Formula; Symmetry; Functional; Cell volume (hexagonal axes) [Å³]; Number of formula units Z
Pb7S5Se2; R-3m; PBEsol; 1110; 3
Ta3V3Pt2; R32; PBEsol; 367.2; 3